First-principles data

formula & symmetry & functional & volume of the conventional unit cell [Å³] & number of atoms in the cell \\
\hline
silver pertechnetate & I4$_1$/amd, no. 141 & r2SCAN+rVV10 & 360.2 & 24 \\